DFT results

* Cd₂Au₃Ba in Cmcm: r2SCAN net moment 0.0 μB per atom